Calculated properties

antiperovskite Ti3InC (Pm-3m) by PET-OMat-S (machine-learned potential) → wavenumber of the lowest-lying optical phonon at the Brillouin zone centre (negative if imaginary) 166.5 cm-1
tetragonal OPt by MACE-MPA-0 (machine-learned potential) (remark: doubtful: it relaxed to a cell whose proportions differ from the given one's by over 8%; without LO-TO splitting) → highest optical phonon frequency at Γ 504 cm-1 [measured: highest zone-centre phonon 657 cm⁻¹ (B1g, highest of Raman-active modes only, Raman scattering)]
AlB2-type B2Ta (P6/mmm) by DFT (r2SCAN) → density of states N(E) averaged over approximately EF ± 0.2 eV 0.320 states/eV per atom, mean magnitude of the group velocity on the Fermi surface 9.093 10⁵ m/s, direction-averaged Drude plasma frequency 9.378 eV, free-carrier plasma energy in the ab plane 9.222 eV, unscreened plasma frequency along c 9.682 eV, direction-averaged ρλ 5.676 10⁻¹⁶ Ω m²
rhombohedral Al2Ga2NP3 (R3m), at a pressure of 3 GPa by MACE-MPA-0 (machine-learned potential) → mean atomic volume 18.0 A^3/atom